formula	symmetry	case	method	result
B5P2AsBi2	C2	at 10 GPa	r2SCAN+D3(BJ)	mean electronic relative permittivity 11.57; long-wavelength refractive index (mean over directions) 3.402
BaCa2MgCd5AsP5	P3m1	-	r²SCAN	formation energy -0.80 eV per atom
Zr2IrGa2	P4/mnc	-	r²SCAN	interband ε2 (0.5 eV) 23; interband ε2 (0.75 eV) 25; interband ε2 (1 eV) 26; interband ε2 (1.25 eV) 30; interband ε2 (1.5 eV) 28; interband ε2 (2 eV) 21
fcc Ca	Fm-3m	(311) surface	r²SCAN	surface energy 0.56 J/m²